Formula, Symmetry, Theory, Volume of the unit cell [Å³], Number of formula units Z, Volume per atom [Å³]
monoclinic titanium digermanide (TiGe2), P21/m, PET-OMat-S (machine-learned potential), 98.35, 2, 16.39